{"formula": "ZnAlCrO₄", "sg": "Imma", "xc": "HSE06", "theoretical least direct gap [eV]": 5.15, "density [g/cm³]": 5.02, "energy above competing phases [meV/atom]": 2}
{"formula": "K3Ta3O6(BO3)2", "sg": "P-62m", "case": "(10-10) surface, ending in half a plane of O over K, from the bulk band edges", "xc": "r2SCAN", "surface electron affinity [eV]": 4.0}
{"formula": "LaTaO4", "sg": "P4/nbm", "xc": "HSE06+BSE", "remark": "doubtful", "binding energy of the lowest direct exciton [eV]": 0.982, "refractive index at 589 nm with excitons": 2.149}
{"formula": "Pt₂ZrSi", "sg": "Cmcm", "xc": "r2SCAN", "permittivity at 633 nm (ε1)": 15, "permittivity at 633 nm (ε2)": 24}
{"formula": "InSiS₃", "sg": "C2/m", "case": "holes", "xc": "r2SCAN + SOC", "Seebeck coefficient at 900 K (doping 1e+18 per cm³) [μV/K]": 779, "Seebeck coefficient at 900 K (doping 1e+19 per cm³) [μV/K]": 580, "Seebeck coefficient at 900 K (doping 1e+20 per cm³) [μV/K]": 382, "Seebeck coefficient at 900 K (doping 1e+21 per cm³) [μV/K]": 184}
{"formula": "RbKSb2O4", "sg": "C2", "xc": "r2SCAN", "nearest neighbours (Sb–O) [Å]": 1.97, "nearest neighbours (K–O) [Å]": 2.72, "nearest neighbours (Rb–O) [Å]": 2.77}
{"formula": "(BiₓCr₁₋ₓ)₂S₃ (x = 0.875)", "sg": "P1", "case": "random substitutional alloy", "xc": "r2SCAN+rVV10", "remark": "The cell didn't keep the structure that is given, since its atoms moved up to 1.4 Å from their sites, so its values are those of a distorted form", "mean sizes of spin moments in atomic spheres (Cr) [μB]": 2.75}
{"formula": "ordered CrSeI₀.₅Br₀.₅", "sg": "Pmm2", "xc": "r2SCAN+rVV10", "field gradient Vzz (I) [×10²¹ V/m²]": -32.8, "field gradient's asymmetry (I)": 0.01, "quadrupole coupling size (I) [MHz]": 546, "highest NQR line (I) [MHz]": 164, "field gradient Vzz (Br) [×10²¹ V/m²]": -20.9, "field gradient's asymmetry (Br)": 0.28}